DFT results

| formula | system | theory | remark | binding energy (positive if they attract) (Fermi level at the conduction band's bottom) [eV] |
|---|---|---|---|---|
| m-HfO$_2$ | pair made of O-site S and Hf-site W | HSE06 | some electrons of S_O–W_Hf(-4) may be the host's own; some electrons of W_Hf(-3) may be the host's own; a level of S_O–W_Hf may be missing | 1.47 |